BaPd2P2 (P4/mmm), electrons | r2SCAN with spin–orbit coupling (remark: The undoped crystal's own electrons and holes change the coefficient by 10 μV/K or more up to 10²¹ per cm³ at 300 K, up to 10²¹ at 600 K and up to 10²¹ at 900 K, and the second set's often at heavier doping and lower temperature too. Those values hang on the overlap, and on giving electrons and holes the same relaxation time. r2SCAN can close a real gap) | thermopower at 900 K for a doping level of 1e+18 cm⁻³: -7 μV/K | thermopower at 900 K for a doping level of 1e+19 cm⁻³: -7 μV/K | thermopower at 900 K for a doping level of 1e+20 cm⁻³: -7 μV/K | thermopower at 900 K for a doping level of 1e+21 cm⁻³: -3 μV/K
SrBiGaO4 (Cmcm), electrons | r2SCAN with spin–orbit coupling | thermopower at 900 K for a doping level of 1e+18 cm⁻³: -606 μV/K | thermopower at 900 K for a doping level of 1e+19 cm⁻³: -409 μV/K | thermopower at 900 K for a doping level of 1e+20 cm⁻³: -220 μV/K | thermopower at 900 K for a doping level of 1e+21 cm⁻³: -86 μV/K
orthorhombic TaSbO4 (Pnna), valence-band holes | HSE06 with spin–orbit coupling | thermopower at 900 K for a doping level of 1e+18 cm⁻³: 790 μV/K | thermopower at 900 K for a doping level of 1e+19 cm⁻³: 592 μV/K | thermopower at 900 K for a doping level of 1e+20 cm⁻³: 393 μV/K | thermopower at 900 K for a doping level of 1e+21 cm⁻³: 193 μV/K
cubic Ga7AlP8 (F-43m), electrons in the conduction band | HSE06 with spin–orbit coupling | thermopower at 900 K for a doping level of 1e+18 cm⁻³: -667 μV/K | thermopower at 900 K for a doping level of 1e+19 cm⁻³: -469 μV/K | thermopower at 900 K for a doping level of 1e+20 cm⁻³: -276 μV/K | thermopower at 900 K for a doping level of 1e+21 cm⁻³: -128 μV/K
monoclinic Cu2ZnSiSe2S2 (C2), electrons in the conduction band | r2SCAN with spin–orbit coupling | thermopower at 900 K for a doping level of 1e+18 cm⁻³: -456 μV/K | thermopower at 900 K for a doping level of 1e+19 cm⁻³: -268 μV/K | thermopower at 900 K for a doping level of 1e+20 cm⁻³: -146 μV/K
double perovskite Ba2MgWO6 (Fm-3m), valence-band holes | r2SCAN with spin–orbit coupling | thermopower at 900 K for a doping level of 1e+18 cm⁻³: 860 μV/K | thermopower at 900 K for a doping level of 1e+19 cm⁻³: 662 μV/K | thermopower at 900 K for a doping level of 1e+20 cm⁻³: 464 μV/K | thermopower at 900 K for a doping level of 1e+21 cm⁻³: 266 μV/K
triclinic Ru3Al2Si3 (P-1), valence-band holes | r2SCAN with spin–orbit coupling (remark: The undoped crystal's own electrons and holes change the coefficient by 10 μV/K or more up to 10¹⁸ per cm³ at 300 K, up to 10¹⁹ at 600 K and up to 10²⁰ at 900 K, and the second set's often at heavier doping and lower temperature too. Those values hang on the gap, and on giving electrons and holes the same relaxation time. HSE06 gives these bands a gap of 0.60 eV) | thermopower at 900 K for a doping level of 1e+18 cm⁻³: 161 μV/K | thermopower at 900 K for a doping level of 1e+19 cm⁻³: 172 μV/K | thermopower at 900 K for a doping level of 1e+20 cm⁻³: 183 μV/K | thermopower at 900 K for a doping level of 1e+21 cm⁻³: 84 μV/K
monoclinic Cd2UO5 (C2/c), electrons in the conduction band | HSE06 with spin–orbit coupling (remark: The electrons are so heavy that they may hop rather than move in bands, which the calculation assumes) | thermopower at 900 K for a doping level of 1e+18 cm⁻³: -832 μV/K | thermopower at 900 K for a doping level of 1e+19 cm⁻³: -633 μV/K | thermopower at 900 K for a doping level of 1e+20 cm⁻³: -435 μV/K | thermopower at 900 K for a doping level of 1e+21 cm⁻³: -233 μV/K